Within r2SCAN, titanium aluminium carbide 312 (P6₃/mmc, hexagonal) is found to have an a-axis thermal pressure coefficient at 300 K of 3.4 MPa/K, a thermal pressure slope ∂P_th/∂T along b at 300 K of 3.4 MPa/K and a c-axis thermal pressure coefficient at 300 K of 2.9 MPa/K.
Zr5Te4 (I4/m) was studied in r2SCAN, where its a-axis thermal pressure coefficient at 300 K equals 2.2 MPa/K, its thermal pressure slope ∂P_th/∂T along b at 300 K equals 2.2 MPa/K and its c-axis thermal pressure coefficient at 300 K equals 2.5 MPa/K.
Within r2SCAN+U, tapiolite ferrous tantalate is found to have an a-axis thermal pressure coefficient at 300 K of 2.8 MPa/K, a thermal pressure slope ∂P_th/∂T along b at 300 K of 2.8 MPa/K and a c-axis thermal pressure coefficient at 300 K of 3.7 MPa/K.
barium zinc oxide (P3₁21, trigonal) was studied in r2SCAN, where its a-axis thermal pressure coefficient at 300 K equals 2.5 MPa/K, its thermal pressure slope ∂P_th/∂T along b at 300 K equals 2.5 MPa/K and its c-axis thermal pressure coefficient at 300 K equals 2.9 MPa/K.
YNiIn2 (Cmcm) was studied in r2SCAN, where its a-axis thermal pressure coefficient at 300 K equals 3.8 MPa/K, its thermal pressure slope ∂P_th/∂T along b at 300 K equals 3.1 MPa/K and its c-axis thermal pressure coefficient at 300 K equals 3.8 MPa/K.
Within r2SCAN, Cu₃AsS₄ (I-42m, tetragonal) is found to have an a-axis thermal pressure coefficient at 300 K of 3.0 MPa/K, a thermal pressure slope ∂P_th/∂T along b at 300 K of 3.0 MPa/K and a c-axis thermal pressure coefficient at 300 K of 2.9 MPa/K.
3R-tungsten(IV) sulfide was studied in r2SCAN+rVV10, where its a-axis thermal pressure coefficient at 300 K equals 1.8 MPa/K, its thermal pressure slope ∂P_th/∂T along b at 300 K equals 1.8 MPa/K and its c-axis thermal pressure coefficient at 300 K equals 0.55 MPa/K.